Computed values

Compound & Space group & Case & Method & Result \\
\hline
FeTiRuO6 & P-31c & - & r2SCAN+U & field gradient Vzz (Fe) -0.169 ×10²¹ V/m²; field gradient's asymmetry (Fe) 0.00; field gradient Vzz (Ti) 0.71 ×10²¹ V/m²; field gradient's asymmetry (Ti) 0.00; quadrupole coupling size (Ti) 4.24 MHz; highest NQR line (Ti) 0.908 MHz \\
Nb6Hg2Ga2C3 & P-3m1 & - & r2SCAN+rVV10 & density 9.49 g/cm³; energy above competing phases 18 meV/atom; cohesive energy 6.00 eV/atom; states at Fermi level 0.37 per eV per atom \\
Sr2Bi2O2Se3 & C2/m & F on O's site & HSE06 & transition level above valence band (+1/-1) 1.43 eV; transition level below conduction band (+1/-1) 0.26 eV \\
BaB4O7 & Pnma & - & r²SCAN & highest phonon frequency 1348 cm-1; highest longitudinal phonon frequency at gamma 1348 cm-1; mean phonon frequency 627 cm-1; Debye temperature of the mean phonon frequency 1203 K; widest phonon gap 0 cm-1; zero point energy 116.6 meV/atom \\